Simulation summary

L12 Ni3Sn, +2.4% [001] uniaxial strain, lateral dimensions fixed by DFT-r2SCAN -> mean carrier speed at the Fermi energy 1.498 10⁵ m/s, strain energy per atom 5.472 meV/atom, uniaxial stress σ (positive in tension) 6.055 GPa
orthorhombic TaPd2 [Immm, #71], +1.2% isotropic strain within the (001) plane by DFT-PBEsol -> mean carrier speed at the Fermi energy 5.160 10⁵ m/s, strain energy per atom 5.385 meV/atom, mean in-plane normal stress in the tension-positive convention 4.651 GPa
tetragonal VMnAl2 [P4/mmm, #123] by DFT (LDA) (remark: doubtful) -> mean carrier speed at the Fermi energy 3.069 10⁵ m/s
tetragonal Mg2In [I4/mmm, #139] by OFR2 -> mean carrier speed at the Fermi energy 11.39 10⁵ m/s